Crystal & Symmetry & Method & Result \\
\hline
Rb3LuF6 & P21/c, monoclinic & r²SCAN & unit cell volume (20 atoms) 408.2 Å³ \\
Ba3H5I & Cmcm, orthorhombic & r2SCAN+rVV10 & volume of the conventional unit cell 772.9 Å³; number of atoms in the cell 36; volume per atom 21.47 Å³ \\
Sb2Te3 & C2/m & r2SCAN+rVV10 & cell volume V 665.0 Å³; number of formula units Z 4; volume per atom 33.25 Å³ \\
BaInSnH & P3m1, trigonal & r²SCAN & volume of the conventional unit cell (Z = 1) 107.3 Å³ \\
Ca2Pt3Si & R-3m & MACE-MPA-0 (machine-learned potential) & cell volume V (hexagonal axes) 327.8 Å³; number of formula units Z 3; volume per atom 18.21 Å³ \\
wurtzite HgTe & - & PBEsol+D3 & volume of the unit cell 135.4 Å³; number of formula units Z 2 \\
Sn2MoTe5 & P-1, triclinic & r2SCAN+rVV10 & conventional cell volume (64 atoms) 1923 Å³ \\
CsSrCO3F & P-6m2, hexagonal & vdW-DF2 & cell volume V 130.4 Å³; number of atoms in the cell 7 \\
CeNiC2 & Amm2, orthorhombic & BLYP & cell volume V 111.4 Å³; number of formula units Z 2 \\
Ga5NP4 & Imm2, orthorhombic & GGA-PBEsol & unit cell volume (Z = 2) 361.3 Å³; volume per atom 18.07 Å³ \\
GdY2Pd3In3 & Amm2, orthorhombic & r²SCAN & unit cell volume 394.2 Å³; number of atoms in the cell 18 \\
Be(NO3)2 & I-42d, tetragonal & r2SCAN+rVV10 & volume of the unit cell 741.2 Å³; number of atoms in the cell 36 \\
ZrZn2 & P63/mmc, hexagonal & GGA-PBEsol & cell volume V (Z = 2) 98.75 Å³ \\
FeCo3Ga4 & Im-3m, cubic & r²SCAN & conventional cell volume (16 atoms) 190.9 Å³ \\
Ru11Rh & Amm2, orthorhombic & r2SCAN+D3(BJ) & unit-cell volume (Z = 2) 320.8 Å³ \\
ordered Ti0.5Hf0.5Si & Pmc21, orthorhombic & r²SCAN & unit-cell volume 127.4 Å³; number of atoms in the cell 8 \\
NaTaO3 & R3c & LDA & unit cell volume (hexagonal axes) 345.4 Å³; number of atoms in the cell 30 \\
SrPbF6 & R-3m, rhombohedral & PBEsol+U & unit cell volume (hexagonal axes, 24 atoms) 347.3 Å³ \\
CuPtCo2O4 & P2/c, monoclinic & MACE-MPA-0 (machine-learned potential) & cell volume V 170.1 Å³; number of formula units Z 2; volume per atom 10.63 Å³ \\
NiAl & R-3m, rhombohedral & GGA-PBE & conventional cell volume (hexagonal axes) 156.6 Å³; number of formula units Z 6; volume per atom 13.05 Å³ \\
CdZn3S2Te2 & R3m, rhombohedral & r²SCAN & volume of the unit cell (hexagonal axes, 24 atoms) 607.7 Å³ \\
Ag2CdSiS4 & I-42m, tetragonal & r2SCAN+rVV10 & unit cell volume (16 atoms) 351.0 Å³ \\
CaLaPd2 & Pmc21 & r²SCAN & unit cell volume (Z = 2) 195.2 Å³ \\
PdSe2Br6 & P-1, triclinic & r2SCAN+rVV10 & cell volume 271.7 Å³; number of atoms in the cell 9 \\
KSi3P3 & Pbam, orthorhombic & r2SCAN+rVV10 & unit-cell volume (28 atoms) 647.9 Å³ \\
ZnTiNb2O8 & P2, monoclinic & r2SCAN+rVV10 & unit cell volume (12 atoms) 131.2 Å³; volume per atom 10.93 Å³ \\
Mn2WSi & Ama2, orthorhombic & GGA-PBEsol & unit cell volume 192.7 Å³; number of formula units Z 4 \\
alpha-MoO3 & Pnma, orthorhombic & r2SCAN+rVV10 & unit cell volume 197.8 Å³; number of formula units Z 4; volume per atom 12.36 Å³ \\
Cs3Au2Br & Immm, orthorhombic & r²SCAN & unit cell volume 581.5 Å³; number of atoms in the cell 12 \\
MgCd5Se4Te2 & P3m1, trigonal & r²SCAN & cell volume 366.5 Å³; number of atoms in the cell 12 \\
HfPtSi & F-43m, cubic & GGA-PBE & volume of the conventional unit cell 227.9 Å³; number of formula units Z 4 \\
BeF2 & I4132 & GGA-PBE & volume of the unit cell 866.5 Å³; number of atoms in the cell 36; volume per atom 24.07 Å³ \\